Simulation summary

LaPdScTe3 in P21/m; r2SCAN+rVV10; stiffness coefficient c11: 78.3 GPa; stiffness coefficient c12: 35.8 GPa; stiffness coefficient c13: 45.7 GPa; stiffness coefficient c22: 112 GPa; stiffness coefficient c23: 45.4 GPa; stiffness coefficient c33: 72.1 GPa